Calculated properties

cubic Au1 S4 Ti2 (Fd$\bar{3}$m) was studied in r2SCAN meta-GGA, where its net moment equals 0.13 μB per atom.
triclinic Al1 B2 Li3 O6 (P$\bar{1}$) was studied in r2SCAN meta-GGA, where its net moment equals 0.00 μB per atom.